Calculated properties

Task: estimate the r2SCAN result for LaIr4Se8 (space group R-3m, no. 166).
Answer: band centre from the Fermi level (filled shells, Se 4p) -3.49 eV

Measurements on AlO(OH) (boehmite, Cmcm) find a refractive index of 1.65 (at 589 nm, single value). Measurements on AlO(OH) (diaspore, Pnma) find a size of the birefringence of 0.048 (at 589 nm, gamma minus alpha).
Task: estimate the r²SCAN, of the electrons alone, at long wavelengths result for delta-AlO(OH) (space group Pmn21, no. 31).
Answer: birefringence 0.065 and refractive index 1.735